According to r²SCAN+rVV10, cubic RbI(110) on monoclinic Cu2SnS3(010) has a W_sep of 0.497 J/m², a shortest interatomic distance across the interface of 2.91 angstrom and an interface dipole potential step ΔV of -1.41 eV.